Calculated properties

Compound  Space group  Case  Method  Result
hexagonal Co2P  P-6, No. 174  -  r²SCAN  site magnetic moment (max.) 1.22 Bohr magnetons; saturation magnetic polarisation J_s 0.00 T; absolute value of the spin polarization at E_F 0.00 %
monoclinic Li2ZnThTe4  P2/m, No. 10  -  r²SCAN  cell volume per atom 28.5 Å³/atom
TaSiLaOxNy glass (Ta:Si:La = 45:35:20, O:N = 60:40)  -  -  a learned potential  ρ_mass 6.221 g/cm^3; atomic density (N) 71.10 atoms/nm³; mean cation co-ordination number 5.308
orthorhombic CuAsSe2  Pnma, No. 62  -  r2SCAN+rVV10 shifted to the HSE06 gap  n_∞ 3.94; electronic dielectric constant 15.5; refractive index at a wavelength of 589 nm 4.31; birefringence in the long-wavelength limit 0.839; refractive-index anisotropy at 589 nm 0.709; direct absorption onset at α = 1 μm⁻¹ 0.94 eV
monoclinic Y2GaCu3O6  C2/m, No. 12  -  HSE06  mean Y–neighbor distance (6 nearest neighbors) 2.269 Å; mean Ga–neighbor distance (6 nearest neighbors) 2.031 Å
monoclinic ZrO2  P21/c  La on Zr's site next to Mg on Zr's site  HSE06  binding energy E_b (positive means attraction) for Fermi energy at mid-gap -0.12 eV; binding energy E_b (positive means attraction) for Fermi energy at the conduction band edge -0.12 eV
(110)-oriented tetragonal LiCuIn4 surface  I422, No. 97  -  r²SCAN  r2SCAN E_ads(CO2, molecular) -0.71 eV
monoclinic CaCuP4O12  C2/c, No. 15  -  r2SCAN+U  ΔE_f -2.44 eV/atom